Computed values

| Formula | Space group | System | Functional | Most imaginary phonon (negative, or 0 if there is none) by r2SCAN+U [cm⁻¹] | Top of the phonon spectrum by r2SCAN+U [cm⁻¹] | Mean phonon frequency by r2SCAN+U [cm⁻¹] | Ratio of the lowest phonon gap's upper edge to its lower (1 if there is no gap) by r2SCAN+U | Zero-point energy by r2SCAN+U [meV per atom] | Vibrational entropy at 298 K by r2SCAN+U [J/(mol K)] |
|---|---|---|---|---|---|---|---|---|---|
| rhombohedral Mg4VO5 | R-3m, rhombohedral | - | harmonic phonons (r2SCAN+U, with PBEsol+U's Born charges) | 0 | 711 | 391 | 1 | 72.8 | 140 |
| trigonal Li2VO2 | P-3m1, trigonal | - | harmonic phonons (r2SCAN+U, with PBEsol+U's Born charges) | 0 | 696 | 416 | 1 | 77.4 | 67.5 |
| CdMnO2 | R-3m | element: O | r2SCAN+U, harmonic | 0 | 495 | 243 | 1 | 45.1 | 103.2 |